crystal	symmetry	case	method	remark	result
film of Pd₂Si (0001) (P6̄2m) on CaSc₂O₄ (100) (Pnma)	-	-	r²SCAN+rVV10	-	closest atomic contact across the interface 1.72 Å; interfacial dipole shift 1.95 eV
BeCdSe₂	No. 33	-	r²SCANh	-	calculated direct gap Eg^dir 2.95 eV; ρ_calc 5.24 g/cm^3; decomposition energy (negative if stable) 27 meV atom⁻¹
GaAu₂RhSc₄	No. 166	-	DFT (r2SCAN)	-	B0 113 GPa
Bi₂Sr₂Ba	No. 164	-	hybrid DFT (HSE06)	-	calculated VBM–CBM gap 1.34 eV
strontium aluminate	No. 173	Oᵢ center	r²SCAN with HSE06 band edges	further charges may be stable	ZPL position for hole capture by a center of charge -2 2.99 eV; reorganisation energy λ for hole capture by a centre of charge -2 1.57 eV; PL band maximum ħω_max for radiative capture of a VBM hole in charge state -2 1.42 eV; spectral width of the emission at T = 300 K (h⁺ capture, initial q = -2) 0.74 eV
Ru2Co3Ni9Zn2	Fmm2	-	DFT-PBEsol	-	formation energy per atom 0.00 eV/atom
AlPtYb	No. 62	-	DFT (r2SCAN)	-	spectral position of the reflectivity minimum 520 nm; dip reflectivity R_dip 48 %
Ti₂WV₃C₆	No. 12	-	TASK	-	average DOS within approximately ±0.4 eV of the Fermi level 0.390 states/eV per atom
ThK₂TeO₆	No. 225	at 600 K	DFT (r2SCAN)	-	phonon frequency at 50% of cumulative κ_lat (grain size 100 nm) 84 cm-1; phonon frequency at 90% of cumulative κ_lat (grain size 100 nm) 180 cm-1
SnInAu₂Ag₄	No. 156	2 + 2 superlattice	DFT (r2SCAN)	-	formation energy per atom 0.05 eV/atom
Ag₂CsPSe₄	No. 23	-	r²SCAN+rVV10	-	energy above the ground-state hull 41 meV atom⁻¹; cohesive energy per atom 3.14 eV/atom; ρ_calc 5.06 g/cm^3
AuPtSr₂N	No. 123	-	DFT (r2SCAN)	-	worst-axis resistivity scaling figure of merit ρ0 × λ 27.3 ×10⁻¹⁶ Ω m²
ZnPdY	No. 62	-	DFT (r2SCAN)	-	interband contribution to ε2 at 0.5 eV 60; interband contribution to ε2 at 0.75 eV 54; interband contribution to ε2 at 1 eV 39; interband contribution to ε2 at 1.25 eV 34; interband contribution to ε2 at 1.5 eV 23; interband contribution to ε2 at 2 eV 13
CoAs2O6	P-31m	at 600 K	r²SCAN+U	-	phonon frequency at 50% of cumulative κ_lat (grain size 100 nm) 122 cm-1; phonon frequency at 90% of cumulative κ_lat (grain size 100 nm) 405 cm-1
Sr₂CN₂F₂	No. 164	-	derived from diffusion Monte Carlo on cohesion (with LDA's fixed nodes) and from the RPA on formation and cohesion (on r²SCAN's orbitals)	-	RPA underbinding in the cohesive energy 0.27 eV/atom
Ga₃NiSc₈	No. 186	-	DFT (r2SCAN)	-	unsigned quadrupole coupling constant (QCC) of Ga 13.8 MHz; highest-frequency Ga NQR line 7.43 MHz
In₂ZnCo₃	No. 123	-	DFT (r2SCAN)	-	ε′(633 nm) 3.4; Im(ε) at 633 nm 19
CdLaCsSe₃	No. 63	-	r²SCAN+rVV10	-	energy above the ground-state hull 0.0 meV atom⁻¹; cohesive energy per atom 4.06 eV/atom; ρ_calc 5.15 g/cm^3
TaBa₂N₃(0 0 1)	No. 15	outermost layer N, subsurface Ba	DFT (r2SCAN)	-	surface energy per unit area 0.75 J/m2
Co₅Zr	No. 65	-	DFT-PBEsol	-	Poisson's ratio (Voigt–Reuss–Hill average) 0.305; speed of sound (longitudinal, polycrystalline) 5.967 km s⁻¹; transverse sound velocity vt of the polycrystalline aggregate 3.158 km s⁻¹; θD from elastic constants 460.9 K
LTT NiNd₂O₄	-	-	r²SCAN+U and HSE06	-	maximum polar LO phonon wavenumber 696 cm-1
GaLa₃Si₂	No. 62	-	DFT (r2SCAN)	-	mean-field ordering temperature 252 K; width of the magnon spectrum 373 meV
ordered AlSb₀.₇₅As₀.₂₅	No. 215	-	r²SCAN+rVV10	-	calculated direct gap Eg^dir 1.27 eV
CoZr₂	No. 140	-	MACE-MPA-0 (machine-learned potential)	-	lowest zone-center optical phonon frequency (negative if imaginary) 91.74 cm-1